| crystal | symmetry | functional | refractive index at 589 nm (along a) | refractive index at 589 nm (along b) | refractive index at 589 nm (along c) |
|---|---|---|---|---|---|
| AgRbSe4 | P212121, orthorhombic | r2SCAN+rVV10 shifted to the HSE06 gap | 3.77 | 3.39 | 2.90 |